Task: estimate the r2SCAN with HSE06 band edges result for substitutional Sn on the Ga site in gallium(III) sulfide (Ga₂S₃) (space group Imm2) (growth conditions giving the lowest defect formation energy).
Answer: formation energy for EF in the middle of the band gap 1.27 eV

Q: What does r2SCAN with HSE06 band edges give for a Te antisite on the Ag site in Ag₆O₂₀Te₄W₃ (space group C2/c) (Wyckoff site 8f, x = 0.11, y = 0.15, z = 0.7, chemical potentials fixed by the decomposition phases)?
A: The formation energy for EF in the middle of the band gap is 2.74 eV.

Q: What does r2SCAN with HSE06 band edges give for substitutional Si on the B site in silver orthoborate (Ag₃BO₃) (space group R3̄c) (in equilibrium with the host's decomposition products)?
A: The formation energy for EF in the middle of the band gap is 2.80 eV.

Q: What does r2SCAN with HSE06 band edges give for the O self-interstitial in KTP-type rubidium titanyl phosphate (growth conditions giving the lowest defect formation energy)?
A: The formation energy for EF in the middle of the band gap is 2.19 eV.

Task: estimate the r2SCAN+rVV10 with HSE06 band edges result for C on Sb's site in Ca5Ga2Sb6 (space group Pbam) (site 4g at 0.16 0.82 0, in the growth that favours it most).
Answer: formation energy for EF in the middle of the band gap 3.23 eV

Q: What does r2SCAN with HSE06 band edges give for interstitial O in AgCuGa2O4 (space group P-6m2) (in the growth that favours it most)?
A: The formation energy for EF in the middle of the band gap is 1.39 eV.

Task: estimate the r2SCAN+rVV10 with HSE06 band edges result for substitutional Br on the Se site in bismuth diselenide (BiSe₂) (space group C2/m) (4i, frac. coords. 0.35 0 0.39, growth conditions minimizing the defect's E_form).
Answer: formation energy for EF in the middle of the band gap 0.58 eV

Q: What does r2SCAN with HSE06 band edges give for La vacancy in La(CN2)Cl (space group P21/m) (in equilibrium with the phases into which the crystal would decompose)?
A: The formation energy for EF in the middle of the band gap is 5.46 eV.

Q: What does r2SCAN with HSE06 band edges give for the O self-interstitial in cristobalite-type boron phosphate (growth conditions giving the lowest defect formation energy) (remark: further charges may be stable)?
A: The formation energy for EF in the middle of the band gap is 3.93 eV.

Task: estimate the r2SCAN with HSE06 band edges result for a vacant Si site in Ca₃OSi (space group Pnma) (growth conditions giving the lowest defect formation energy) (remark: further charges may be stable).
Answer: formation energy for EF in the middle of the band gap 1.14 eV

Q: What does r2SCAN with HSE06 band edges give for La on Ca's site in dolomite CaMg(CO3)2 (space group R-3) (in the growth that favours it most)?
A: The formation energy for EF in the middle of the band gap is 0.70 eV.

Q: What does r2SCAN with HSE06 band edges give for substitutional Si on the Al site in AgAlHg₂S₄ (space group I4̄2m) (growth conditions giving the lowest defect formation energy)?
A: The formation energy for EF in the middle of the band gap is -0.37 eV.